Simulation summary

| Compound | Symmetry | Theory | Result |
|---|---|---|---|
| ScNb₂Fe₉ | No. 166 | DFT-r2SCAN | energy above hull 35 meV/atom; cohesive energy 4.94 eV/atom; states at Fermi level 0.56 per eV per atom; unenhanced Sommerfeld coefficient 15.8 mJ/(mol K²); density 7.46 g/cm³ |
| V12Cu3Ga4AlN4 | R3 | r2SCAN, harmonic, at constant volume | harmonic heat capacity at 298 K by r2SCAN 497 J/(mol K) |